Compound  Space group  measured  Theory  Result
Pd13Ga5  C2/m  -  GGA-PBE  density 10.59 g/cm³; energy above competing phases -2 meV/atom; cohesive energy 3.95 eV/atom; states at Fermi level 0.26 per eV per atom
MnPdCuIn  F-43m, cubic  -  r²SCAN  density 9.05 g/cm³; cohesive energy 3.70 eV/atom; states at Fermi level 0.36 per eV per atom
Li2BaCaN2  Pmn2_1, orthorhombic  -  r²SCAN  density 3.73 g/cm³; energy above competing phases 21 meV/atom; cohesive energy 3.45 eV/atom
LuCu4Ag  F-43m  -  r²SCAN  density 10.32 g/cm³; energy above competing phases -51 meV/atom; cohesive energy 4.03 eV/atom; states at Fermi level 0.56 per eV per atom
PtGaGe  P4/nmm, tetragonal  -  r²SCAN  density 10.49 g/cm³; energy above competing phases 16 meV/atom; cohesive energy 4.60 eV/atom; states at Fermi level 0.33 per eV per atom
mercuric oxide  P4_122, tetragonal  HgO (montroydite, Pnma): density 11.23 g/cm³ (specific gravity)  r2SCAN+D4  density 9.40 g/cm³
AgPt3Au2  C2, monoclinic  -  r²SCAN  density 18.50 g/cm³; mean distance to the nearest neighbour 2.792 Å; lattice constant a 4.930 Å; lattice constant b 8.567 Å; lattice constant c 4.861 Å; β of the conventional cell 108.1 °
Ca2AlGe2  P4/mbm  -  r²SCAN  density 3.76 g/cm³; cohesive energy 3.68 eV/atom; states at Fermi level 0.411 per eV per atom
Mg3Bi2  R32  Mg3Bi2 (P-3m1): density 5.945 g/cm³ (298 K)  GGA-PBE  density 5.36 g/cm³; energy above competing phases 56 meV/atom; cohesive energy 2.08 eV/atom; states at Fermi level 0.03 per eV per atom
LaZnPO  R-3m, rhombohedral  -  GGA-PBE  density 5.58 g/cm³; energy above competing phases -95 meV/atom; cohesive energy 4.88 eV/atom
YPt3Si2  P6/mmm  -  r²SCAN  density 11.99 g/cm³; cohesive energy 6.00 eV/atom; states at Fermi level 0.59 per eV per atom
magnesium thioaluminate  R-3m, rhombohedral  -  r²SCAN  density 2.32 g/cm³; energy above competing phases 28 meV/atom; cohesive energy 4.33 eV/atom
SrPtO3  R-3  -  r²SCAN  density 7.80 g/cm³; energy above competing phases 103 meV/atom; cohesive energy 4.82 eV/atom
Heusler ScAu2In  -  -  r²SCAN  density 12.02 g/cm³; energy above competing phases 17 meV/atom; cohesive energy 4.00 eV/atom; states at Fermi level 0.43 per eV per atom
Na2MgSi5O12  C2, monoclinic  -  r²SCAN  density 3.32 g/cm³; energy above competing phases 31 meV/atom; cohesive energy 5.93 eV/atom
ScNiP  P63/mmc  -  GGA-PBE  density 4.99 g/cm³; energy above competing phases 54 meV/atom; cohesive energy 5.29 eV/atom; states at Fermi level 0.49 per eV per atom
stibiotantalite (TaSbO4)  -  density 7.53 g/cm³ (stibiotantalite)  r²SCAN  density 7.49 g/cm³; energy above competing phases -35 meV/atom; cohesive energy 6.07 eV/atom
alpha-Ti  P63/mmc  density 4.5 g/cm³ (wire), a = 2.951, c = 4.685 Å (hexagonal)  GGA-PBEsol  density 4.779 g/cm³; mean distance to the nearest neighbour 2.835 Å; lattice constant a 2.897 Å; lattice constant c 4.577 Å; mean distance from the Ti site to its 12 nearest neighbours 2.866 Å
LiNbF6  R-3  -  r2SCAN+rVV10  density 3.60 g/cm³; energy above competing phases -81 meV/atom; cohesive energy 5.12 eV/atom
CrB-type zirconium monosilicide  -  ZrSi (phase not stated): density 5.56 g/cm³ (X-ray)  r²SCAN  density 5.62 g/cm³; cohesive energy 6.16 eV/atom; states at Fermi level 0.244 per eV per atom
KAgFe4O8  R3m, rhombohedral  -  r2SCAN+U  density 4.34 g/cm³; energy above competing phases 120 meV/atom
KLaSe4  P4/nbm, tetragonal  -  GGA-PBE  density 4.60 g/cm³; energy above competing phases 4 meV/atom; cohesive energy 3.82 eV/atom
BaCaZr2O6  Cmcm, orthorhombic  -  r²SCAN  density 5.41 g/cm³; energy above competing phases 49 meV/atom; cohesive energy 6.80 eV/atom
Tl2PbSe2  P-3m1, trigonal  -  r2SCAN+rVV10  density 8.29 g/cm³; energy above competing phases 11 meV/atom; cohesive energy 3.16 eV/atom
ScW2  Fd-3m  -  GGA-PBEsol  density 12.67 g/cm³; states at Fermi level 1.03 per eV per atom
ZrCl3  Pnma  ZrCl3 (phase not stated): density 3.05 g/cm³  r2SCAN+D4  density 3.48 g/cm³; energy above competing phases 153 meV/atom; states at Fermi level 0.06 per eV per atom
NaAgOs2O6  P2/c  -  r²SCAN  density 9.08 g/cm³; energy above competing phases 65 meV/atom; cohesive energy 4.81 eV/atom
Cs2SiAs2  Ibam, orthorhombic  -  r²SCAN  density 4.08 g/cm³; energy above competing phases -111 meV/atom; cohesive energy 2.96 eV/atom
CsLuF4  Cmme, orthorhombic  -  r²SCAN  density 6.20 g/cm³; cohesive energy 5.32 eV/atom
U4Os7Si6  Im-3m, cubic  -  r²SCAN  density 14.65 g/cm³; energy above competing phases 15 meV/atom; cohesive energy 6.88 eV/atom
Cs3I2Cl3  P4/mmm, tetragonal  -  r²SCAN  density 3.36 g/cm³; energy above competing phases 13 meV/atom; cohesive energy 2.75 eV/atom
VCrSi4  Cmmm  -  r²SCAN  density 4.92 g/cm³; energy above competing phases 51 meV/atom; cohesive energy 4.79 eV/atom; states at Fermi level 0.38 per eV per atom